Calculated properties

r2SCAN gives AlCa₂Ga₃Ir₂ (Cm, #8) a PDOS(EF) of calcium 3d orbitals per eV per atom of Ca of 0.32, a PDOS(EF) of iridium 5d orbitals per eV per atom of Ir of 0.45, a PDOS(EF) of gallium 4s orbitals per eV per atom of Ga of 0.053, a PDOS(EF) of gallium 4p orbitals per eV per atom of Ga of 0.44 and a PDOS(EF) of aluminum 3p orbitals per eV per atom of Al of 0.42.
r2SCAN gives AlCu₂GaSc₄ (R3̄m, #166) a PDOS(EF) of scandium 3d orbitals per eV per atom of Sc of 0.88, a PDOS(EF) of copper 3d orbitals per eV per atom of Cu of 0.13, a PDOS(EF) of gallium 4s orbitals per eV per atom of Ga of 0.004, a PDOS(EF) of gallium 4p orbitals per eV per atom of Ga of 0.21 and a PDOS(EF) of aluminum 3p orbitals per eV per atom of Al of 0.16.
r2SCAN+rVV10 gives AuBiMgTe₃ (P2₁/m, #11) a PDOS(EF) of bismuth 6s orbitals per eV per atom of Bi of 0.011, a PDOS(EF) of bismuth 6p orbitals per eV per atom of Bi of 0.57, a PDOS(EF) of gold 5d orbitals per eV per atom of Au of 0.12, a PDOS(EF) of tellurium 5s orbitals per eV per atom of Te of 0.012 and a PDOS(EF) of tellurium 5p orbitals per eV per atom of Te of 0.21.
r2SCAN+rVV10 gives Ag₄Bi₃InSr₂ (P4̄m2, #115) a PDOS(EF) of strontium 4d orbitals per eV per atom of Sr of 0.19, a PDOS(EF) of silver 4d orbitals per eV per atom of Ag of 0.054, a PDOS(EF) of indium 5s orbitals per eV per atom of In of 0.099, a PDOS(EF) of indium 5p orbitals per eV per atom of In of 0.46, a PDOS(EF) of bismuth 6s orbitals per eV per atom of Bi of 0.017 and a PDOS(EF) of bismuth 6p orbitals per eV per atom of Bi of 0.35.
r2SCAN predicts that MgSi₂Th (I4₁/amd, #141) has a PDOS(EF) of thorium 6d orbitals per eV per atom of Th of 0.58, a PDOS(EF) of thorium 5f orbitals per eV per atom of Th of 0.63 and a PDOS(EF) of silicon 3p orbitals per eV per atom of Si of 0.30.
r2SCAN gives Zr2Rh5Si (Pbam) a PDOS(EF) of zirconium 4d orbitals per eV per atom of Zr of 0.15, a PDOS(EF) of rhodium 4d orbitals per eV per atom of Rh of 0.54 and a PDOS(EF) of silicon 3p orbitals per eV per atom of Si of 0.14.
r2SCAN gives Al₅Co₆Si (Cmmm, #65) a PDOS(EF) of cobalt 3d orbitals per eV per atom of Co of 0.29, a PDOS(EF) of aluminum 3p orbitals per eV per atom of Al of 0.10 and a PDOS(EF) of silicon 3p orbitals per eV per atom of Si of 0.11.
r2SCAN predicts that Zr2NbPt (P4/mmm) has a PDOS(EF) of zirconium 4d orbitals per eV per atom of Zr of 0.67, a PDOS(EF) of niobium 4d orbitals per eV per atom of Nb of 1.07 and a PDOS(EF) of platinum 5d orbitals per eV per atom of Pt of 0.18.
r2SCAN predicts that GeIrZn (P4/nmm, #129) has a PDOS(EF) of iridium 5d orbitals per eV per atom of Ir of 0.31, a PDOS(EF) of zinc 3d orbitals per eV per atom of Zn of 0.012, a PDOS(EF) of germanium 4s orbitals per eV per atom of Ge of 0.034 and a PDOS(EF) of germanium 4p orbitals per eV per atom of Ge of 0.33.
r2SCAN gives Al₂NbPd₉ (P4/mmm, #123) a PDOS(EF) of niobium 4d orbitals per eV per atom of Nb of 0.43, a PDOS(EF) of palladium 4d orbitals per eV per atom of Pd of 0.31 and a PDOS(EF) of aluminum 3p orbitals per eV per atom of Al of 0.11.
r2SCAN predicts that GePtSi₂Sr (I4mm, #107) has a PDOS(EF) of strontium 4d orbitals per eV per atom of Sr of 0.16, a PDOS(EF) of platinum 5d orbitals per eV per atom of Pt of 0.19, a PDOS(EF) of germanium 4s orbitals per eV per atom of Ge of 0.016, a PDOS(EF) of germanium 4p orbitals per eV per atom of Ge of 0.31 and a PDOS(EF) of silicon 3p orbitals per eV per atom of Si of 0.27.
r2SCAN gives NiPdTe₃ (Pm, #6) a PDOS(EF) of nickel 3d orbitals per eV per atom of Ni of 0.50, a PDOS(EF) of palladium 4d orbitals per eV per atom of Pd of 0.33, a PDOS(EF) of tellurium 5s orbitals per eV per atom of Te of 0.032 and a PDOS(EF) of tellurium 5p orbitals per eV per atom of Te of 0.45.